Calculated properties

Ba2MgP2 [Cmc21], electrons by HSE06 + spin-orbit coupling => absolute Seebeck coefficient S(T = 900 K) at doping level N = 1e+18 cm⁻³ -573 uV/K, absolute Seebeck coefficient S(T = 900 K) at doping level N = 1e+19 cm⁻³ -376 uV/K, absolute Seebeck coefficient S(T = 900 K) at doping level N = 1e+20 cm⁻³ -197 uV/K, absolute Seebeck coefficient S(T = 900 K) at doping level N = 1e+21 cm⁻³ -94 uV/K
RbLi2CuSe2 [I4mm] by B3LYP => computed band gap 3.73 eV
Mn5Co2 [R-3m] by r²SCAN => mean energy for a set of vacant lattice sites 1.38 eV
Ti2Nb3Mo4 [P-3m1] by r²SCAN => absorption cross section per unit volume of a small sphere in water from 400 to 700 nm 11 μm²/μm³, absorption cross section per unit volume of a small sphere in water from 700 to 1350 nm 4.0 μm²/μm³